Simulation summary

At the r2SCAN level, PZO (PbZrO3) in Pba2, No. 32 shows an avg. Bader vol. (Pb) of 21.7 Å3, an avg. Bader vol. (Zr) of 10.1 Å3 and an avg. Bader vol. (O) of 13.9 Å3.
At the r2SCAN+rVV10 level, K3PdCl5 in P4/mbm, No. 127 shows an avg. Bader vol. (K) of 20.8 Å3, an avg. Bader vol. (Pd) of 22.1 Å3 and an avg. Bader vol. (Cl) of 31.6 Å3.